DFT results

Within r2SCAN meta-GGA, tetragonal LaCoSi in P4/nmm is found to have a computed bandgap energy of 0.00 eV. Within HSE06 hybrid DFT, hexagonal ScAuO$_2$ in P6$_3$/mmc is found to have a computed bandgap energy of 2.99 eV. Within r2SCAN+rVV10, rhombohedral LiBeF$_3$ (lithium trifluoroberyllate) in R$\bar{3}$ is found to have a computed bandgap energy of 8.53 eV. Within r2SCAN meta-GGA, trigonal Bi$_2$UO$_6$ (bismuth uranate) in P$\bar{3}$m1 is found to have a clamped-ion dielectric permittivity ε(∞) of 7.04.